Calculated properties

At the r2SCAN level, Sc4ZrN4 (R-3m) shows a conventional cell volume (hexagonal axes) of 352.9 Å³ and a number of formula units Z of 3. According to r2SCAN+rVV10, CsSnTe2 (P-1) has a conventional cell volume of 693.6 Å³, a number of formula units Z of 4 and a volume per atom of 43.35 Å³.